DFT results

compound, symmetry, functional, remark, result
Zn2BiSbN4, I-4m2, MACE-MPA-0 (machine-learned potential), doubtful: it relaxed to a cell whose proportions differ from the given one's by over 8%, volume of the unit cell (16 atoms) 209.2 Å³
orpiment (arsenious sulfide), P21/c, rev-vdW-DF2, -, volume of the unit cell (20 atoms) 460.6 Å³; volume per atom 23.03 Å³
MgCdO2, P3m1, r2SCAN, -, volume of the unit cell 56.01 Å³; number of formula units Z 1
Ir3Al5, P2/m, HSE06, -, volume of the unit cell 125.8 Å³; number of formula units Z 1
CaZn3O4, Cm, PBEsol, -, volume of the unit cell 208.8 Å³; number of formula units Z 2; volume per atom 13.05 Å³
Zr2CoSi2, C2/m, r2SCAN, -, volume of the unit cell (20 atoms) 317.9 Å³; volume per atom 15.90 Å³
Ba3PdSb2, Pnma, r2SCAN+rVV10, -, volume of the unit cell 859.4 Å³; number of atoms in the cell 24
Sr2PdPt5Al4, Cmmm, PET-OMat-S (machine-learned potential), -, volume of the unit cell (Z = 2) 446.4 Å³
NaBO2 (sodium metaborate), R-3c, PBEsol, -, "volume of the unit cell (hexagonal axes, 72 atoms) 782.6 Å³; volume per atom 10.87 Å³"
Ba2W3O10, C2/m, r2SCAN+U, -, volume of the unit cell (Z = 4) 818.4 Å³
antifluorite Mg2Sn, Fm-3m, MS2, -, volume of the unit cell (12 atoms) 309.1 Å³
vysotskite (palladium monosulfide), P42/m, r2SCAN-L, -, volume of the unit cell (Z = 8) 283.0 Å³
BaSr2SnC, P4/mmm, HSE06, -, volume of the unit cell 157.3 Å³; number of formula units Z 1
MoFeCoP, I-42m, PBE, -, volume of the unit cell (Z = 8) 391.7 Å³
Sr3Ru2O5Br2, I4/mmm, PET-OMAD-S (machine-learned potential), -, volume of the unit cell (24 atoms) 401.8 Å³
ScMgPt2Al2, P-3m1, r2SCAN, -, volume of the unit cell 99.72 Å³; number of formula units Z 1